Calculated properties

## SnAg2In2Sb (P4mm)
r2SCAN results
average volume per atom: 24.2 A^3/atom

## AuAgK2Rb2P2 (Pm), 2 + 2 superlattice
r2SCAN results
average volume per atom: 29.7 A^3/atom

## InRbS2 (I4/mcm)
r2SCAN+rVV10 results
modulus of elasticity in shear: 17.4 GPa
Young's modulus E: 43.6 GPa
Poisson ratio: 0.25
crystal density: 4.10 g/cm3
bulk modulus −V(∂P/∂V): 27.9 GPa
universal anisotropy index A^U: 1.2

## ErCsP2O7 (P21/c)
r2SCAN results
main component Vzz of the EFG tensor at Cs: -6.61 ×10²¹ V/m²
quadrupole asymmetry parameter for cesium: 0.47
magnitude of the Cs quadrupole coupling constant: 0.549 MHz
highest NQR transition frequency for Cs: 0.115 MHz

## VCs2SeS2 (C2/m)
r2SCAN+rVV10 results
average volume per atom: 33.9 A^3/atom

## ThBaRb2Te4 (P2/m)
PBEsol results
lowest zone-centre optic mode frequency (negative when imaginary): 39.11 cm⁻¹
orientationally averaged electronic relative permittivity εr,∞: 5.857
long-wavelength index of refraction (isotropic average): 2.420

## Cs2Zn4V4O15 (C2/c)
r2SCAN shifted to the HSE06 gap results
direct absorption edge (α = 1 μm⁻¹): 4.91 eV
computed blueshift of the absorption onset from the bandgap: 0.01 eV
direct absorption edge (α = 10 μm⁻¹): 5.13 eV
direct absorption coefficient at 589 nm: 0.00 per μm
theoretical maximum power conversion efficiency of a 0.5 μm thick solar cell from direct absorption: 0.0 %

## ZnGa3Al (P-1)
r2SCAN results
width of the photon-energy range with hyperbolic dispersion: 0.00 eV
average imaginary part of the interband relative permittivity (800–2500 nm): 70